TiZr2 (I4/mmm) | vdW-DF2 | unit cell volume (Z = 2): 135.0 Å³
Al₂PAs (P-4m2, tetragonal) | PET-OMAD-S (machine-learned potential) | volume of the unit cell: 86.50 Å³ | number of formula units Z: 1
Cs₂ZnGe₃Te₈ (P2₁2₁2₁, orthorhombic) | r²SCAN | unit cell volume (Z = 4): 2144 Å³
Cd₃Cr₉TeS₁₅ (Pm, monoclinic) | r²SCAN | cell volume (Z = 1): 548.2 Å³